With r2SCAN, we obtain for intermetallic SrMg$_{4}$ZnIn$_{2}$ (R$\bar{3}$m, No. 166) an E above hull of 108 meV per atom, a cohesive energy of 2.02 eV atom⁻¹, an electronic DOS g(E$_{F}$) of 0.30 per eV per atom, an unenhanced Sommerfeld coefficient γ of 5.68 mJ/(mol K²) and a volumetric mass density of 4.07 g/cm^3.